Within r2SCAN shifted to the HSE06 gap, LaAuO2 (Immm, orthorhombic) is found to have a computed optical absorption onset relative to Eg of 0.87 eV, a photon energy hν at the 10 per micron onset of direct absorption of 3.11 eV, a direct contribution to the absorption coefficient at 589 nm of 0.088 per μm and a maximum theoretical PV efficiency for a 0.5-micrometer-thick absorber (direct absorption only) of 5.5 %.
Ag3MnF7 (Cm) was studied in r2SCAN+U, where its mean on-site force constant Φii of Ag equals 90 N/m, its mean on-site force constant Φii of Mn equals 374 N/m and its mean on-site force constant Φii of F equals 87 N/m.
Within DFT (r2SCAN), BaZnInSn2 (I-4m2, tetragonal) is found to have a ρλ figure of merit along the worst transport axis of 84.1 ×10⁻¹⁶ Ω m².
BaB2Se6 (Cmce, orthorhombic) was studied in DFT (r2SCAN), where its bulk/shear modulus ratio equals 2.15, its longitudinal sound velocity equals 3.00 km s⁻¹, its transverse sound velocity equals 1.61 km s⁻¹, its average speed of sound equals 1.80 km s⁻¹, its Debye characteristic temperature equals 181 K and its minimum phonon thermal conductivity equals 0.40 W m-1 K-1.